{"compound": "TiVPt14", "space_group": "P4/mmm", "method": "r²SCAN", "nearest-neighbour spacing d(Pt–Pt) [Å]": 2.72, "distance between the nearest vanadium and platinum atoms [Å]": 2.72, "distance between the nearest titanium and platinum atoms [Å]": 2.73}
{"compound": "Hf3CuC", "space_group": "Cmcm", "method": "r²SCAN", "distance between the nearest hafnium and carbon atoms [Å]": 2.26, "distance between the nearest hafnium and copper atoms [Å]": 2.70}
{"compound": "Zr3Fe4Ge2", "space_group": "P-62m", "method": "r²SCAN", "nearest-neighbour spacing d(Fe–Fe) [Å]": 2.45, "distance between the nearest iron and germanium atoms [Å]": 2.62, "distance between the nearest zirconium and germanium atoms [Å]": 2.75}
{"compound": "C13H13BrN2O5", "space_group": "P21", "method": "r²SCAN+rVV10", "distance between the nearest carbon and bromine atoms [Å]": 1.90}
{"compound": "LiCuVO4", "space_group": "Imma", "method": "r²SCAN", "distance between the nearest vanadium and oxygen atoms [Å]": 1.67, "distance between the nearest copper and oxygen atoms [Å]": 1.96, "distance between the nearest lithium and oxygen atoms [Å]": 2.08}
{"compound": "Sc3PdAl3Ge2", "space_group": "P-62m", "method": "r²SCAN", "distance between the nearest palladium and aluminum atoms [Å]": 2.59, "distance between the nearest aluminum and germanium atoms [Å]": 2.60, "distance between the nearest scandium and palladium atoms [Å]": 2.79}
{"compound": "Rb4CuAgP2", "space_group": "C2/m", "method": "r²SCAN+rVV10", "distance between the nearest copper and phosphorus atoms [Å]": 2.23, "distance between the nearest silver and phosphorus atoms [Å]": 2.44, "distance between the nearest rubidium and phosphorus atoms [Å]": 3.47}
{"compound": "InPuOTe2", "space_group": "P4/nmm", "method": "r²SCAN+rVV10", "distance between the nearest plutonium and oxygen atoms [Å]": 2.34, "distance between the nearest indium and tellurium atoms [Å]": 2.85}
{"compound": "CsSH", "space_group": "I4/m", "method": "r²SCAN+rVV10", "distance between the nearest hydrogen and sulfur atoms [Å]": 1.36, "distance between the nearest cesium and sulfur atoms [Å]": 3.62}
{"compound": "CuCrO2", "space_group": "C2/m", "method": "r²SCAN+U", "distance between the nearest copper and oxygen atoms [Å]": 1.84, "distance between the nearest chromium and oxygen atoms [Å]": 1.99}
{"compound": "YMgZr", "space_group": "Pmmn", "method": "r²SCAN", "nearest-neighbour spacing d(Zr–Zr) [Å]": 3.10, "nearest-neighbour spacing d(Mg–Mg) [Å]": 3.20, "distance between the nearest yttrium and zirconium atoms [Å]": 3.26}
{"compound": "Cu6CrO8", "space_group": "Fm-3m", "method": "r²SCAN+U", "distance between the nearest copper and oxygen atoms [Å]": 1.90, "distance between the nearest chromium and oxygen atoms [Å]": 2.12}
{"compound": "YAgAu4", "space_group": "P6/mmm", "method": "r²SCAN", "nearest-neighbour spacing d(Au–Au) [Å]": 2.71, "distance between the nearest silver and gold atoms [Å]": 3.08, "distance between the nearest yttrium and silver atoms [Å]": 3.09}
{"compound": "Na2BaPuBr8", "space_group": "P2/m", "method": "r²SCAN+rVV10", "distance between the nearest plutonium and bromine atoms [Å]": 2.75, "distance between the nearest sodium and bromine atoms [Å]": 2.85, "distance between the nearest barium and bromine atoms [Å]": 3.08}
{"compound": "Rb3AcTa2O8", "space_group": "P-3m1", "method": "r²SCAN", "distance between the nearest tantalum and oxygen atoms [Å]": 1.80, "distance between the nearest actinium and oxygen atoms [Å]": 2.49, "distance between the nearest rubidium and oxygen atoms [Å]": 2.61}
{"compound": "Mg2Cr2O7", "space_group": "P-1", "method": "r²SCAN+U", "distance between the nearest chromium and oxygen atoms [Å]": 1.59, "distance between the nearest magnesium and oxygen atoms [Å]": 1.95}
{"compound": "NaLuCu2P2", "space_group": "P-3m1", "method": "r²SCAN", "distance between the nearest copper and phosphorus atoms [Å]": 2.28, "distance between the nearest lutetium and phosphorus atoms [Å]": 2.87, "distance between the nearest sodium and copper atoms [Å]": 3.06}
{"compound": "K2PuBr2Cl4", "space_group": "C2/m", "method": "r²SCAN+rVV10", "distance between the nearest plutonium and chlorine atoms [Å]": 2.59, "distance between the nearest plutonium and bromine atoms [Å]": 2.75, "distance between the nearest potassium and chlorine atoms [Å]": 3.19}
{"compound": "La2PdPt3Zn4", "space_group": "P-4m2", "method": "r²SCAN", "distance between the nearest platinum and zinc atoms [Å]": 2.51, "distance between the nearest palladium and zinc atoms [Å]": 2.52, "distance between the nearest lanthanum and platinum atoms [Å]": 3.24}
{"compound": "RbNaOsCl6", "space_group": "C2", "method": "r²SCAN+rVV10", "distance between the nearest osmium and chlorine atoms [Å]": 2.33, "distance between the nearest sodium and chlorine atoms [Å]": 2.73, "distance between the nearest rubidium and chlorine atoms [Å]": 3.21}
{"compound": "Ta3Ga2N", "space_group": "P4132", "method": "r²SCAN", "distance between the nearest tantalum and nitrogen atoms [Å]": 2.18, "nearest-neighbour spacing d(Ga–Ga) [Å]": 2.59}
{"compound": "Mn3PdPt12", "space_group": "P4/mmm", "method": "r²SCAN", "distance between the nearest manganese and platinum atoms [Å]": 2.75, "nearest-neighbour spacing d(Pt–Pt) [Å]": 2.75, "distance between the nearest palladium and platinum atoms [Å]": 2.76}
{"compound": "In5SnSb3Te", "space_group": "P1", "method": "r²SCAN+rVV10", "distance between the nearest indium and tin atoms [Å]": 2.77, "distance between the nearest indium and antimony atoms [Å]": 2.82, "distance between the nearest indium and tellurium atoms [Å]": 2.92}
{"compound": "Ti3CrIr12", "space_group": "P4/mmm", "method": "r²SCAN", "distance between the nearest chromium and iridium atoms [Å]": 2.68, "nearest-neighbour spacing d(Ir–Ir) [Å]": 2.68, "distance between the nearest titanium and iridium atoms [Å]": 2.69}